## Rh2S2IBr (Cm)
r2SCAN + SOC results
r2SCAN gap with the coupling: 0.70 eV

## HfAg3CsS4 (P-43m)
r2SCAN + SOC results
r2SCAN gap with the coupling: 1.61 eV

## NaTiO5As (P21/c)
r2SCAN + SOC results
r2SCAN gap with the coupling: 3.56 eV

## Chevrel-phase MgMo3Se4 (P-1)
r2SCAN + SOC results
r2SCAN gap with the coupling: 1.37 eV

## ZrLaBaN3 (P21/m)
r2SCAN + SOC results
r2SCAN gap with the coupling: 1.17 eV

## Rb3BrClF (P21/m)
r2SCAN + SOC results
r2SCAN gap with the coupling: 5.17 eV

## Rb2LiLuBr6 (Fm-3m)
r2SCAN + SOC results
r2SCAN gap with the coupling: 4.74 eV

## CaN2Br2 (C2/m)
r2SCAN + SOC results
r2SCAN gap with the coupling: 5.29 eV

## fluorapatite (Ca5P3O12F)
r2SCAN + SOC results
r2SCAN gap with the coupling: 6.41 eV

## RuBi12O20 (I23)
r2SCAN + SOC results
r2SCAN gap with the coupling: 0.86 eV

## NOClF4 (I4cm)
r2SCAN + SOC results
r2SCAN gap with the coupling: 2.38 eV

## TaIrSe4 (Pmn21)
r2SCAN + SOC results
r2SCAN gap with the coupling: 0.30 eV

## Sr17Ge6N14 (P-1)
r2SCAN + SOC results
r2SCAN gap with the coupling: 0.34 eV

## C2H3InO5 (I-42d)
r2SCAN + SOC results
r2SCAN gap with the coupling: 5.10 eV

## ZrLa3Rb3Se8 (R-3m)
r2SCAN + SOC results
r2SCAN gap with the coupling: 1.93 eV